DFT results

compound  symmetry  theory  result
C$_{2}$Hf$_{4}$InSi  P$\bar{6}$m2, hexagonal  r²SCAN  density of states at the Fermi level 0.34 per eV per atom
Ag6GeO4(SO4)  I41/amd  HSE06 with spin–orbit coupling  S (undoped, τ ∝ 1/DOS, 600 K) -591 μV/K; S (undoped, τ ∝ 1/DOS, 900 K) -433 μV/K